| compound | space group | theory | result |
|---|---|---|---|
| CrFeNi6 | P4/mmm | PET-OMat-S (machine-learned potential) | cell volume 88.52 Å³; number of atoms in the cell 8 |
| LiMo2BO8 | Pc, No. 7 | r²SCAN | volume of the unit cell 285.4 Å³; number of atoms in the cell 24 |